Simulation summary

NbOI$_3$ (space group C2) by r2SCAN+rVV10 and r2SCAN => max. thickness-shear k² 12.3 %, largest thin-film piezoelectric coefficient e$_{31}$,f 0.50 C/m², maximum energy harvesting figure of merit 2.7 GPa
Rh$_2$Ca$_3$Si$_4$ (space group C2/m) by r2SCAN meta-GGA => shear modulus 43.3 GPa, E 110 GPa, Poisson's ratio σ 0.27, crystallographic density D$_x$ 4.13 g/cm^3, bulk modulus −V(∂P/∂V) 77.5 GPa, universal anisotropy index A^U 1.3
Cr$_4$SrSe$_8$ (space group R$\bar{3}$m), at 600 K by r2SCAN+rVV10 => median v$_g$ (heat carriers, lowest-κ direction) 1.1 km s⁻¹, median lifetime of phonons carrying heat along the worst-conducting direction 12 ps
MgSc$_3$O (space group Pm$\bar{3}$m), (110) facet, outermost layer half a layer of Sc, subsurface ScMgO by r2SCAN meta-GGA => γ$_{surf}$ 1.54 J/m2
Zn$_3$Nb$_2$Ti$_4$C$_3$ (space group C2/c) by r2SCAN meta-GGA => volume per atom 13.8 Å³ per atom
Sn$_2$Ag$_3$Si$_3$P$_6$ (space group I$\bar{4}$3m), electrons by r2SCAN + SOC (remark: The undoped crystal's own electrons and holes change the coefficient by 10 μV/K or more up to 10¹⁹ per cm³ at 600 K and up to 10²⁰ at 900 K, and the second set's often at heavier doping and lower temperature too. Those values hang on the gap, and on giving electrons and holes the same relaxation time. r2SCAN usually makes a gap too narrow. HSE06 gives these bands a gap of 0.49 eV) => S (900 K, doping 1e+18 cm⁻³) -12 μV K⁻¹, S (900 K, doping 1e+19 cm⁻³) -40 μV K⁻¹, S (900 K, doping 1e+20 cm⁻³) -192 μV K⁻¹, S (900 K, doping 1e+21 cm⁻³) -125 μV K⁻¹
PdPbCs$_2$Cl$_6$ (space group Fm$\bar{3}$m) by r2SCAN+rVV10 => volume per atom 29.6 Å³ per atom
Ag2Cu3F8 (space group P-1) by r2SCAN+U => mean Bader charge on silver atoms 0.82 e, mean Bader charge on copper atoms 1.42 e, mean Bader charge on fluorine atoms -0.74 e